Computed values

NiHoC2 (Amm2) by r²SCAN with the coupling to phonons -> γ (r2SCAN, with SOC correction if any) 3.72 mJ/(mol K²)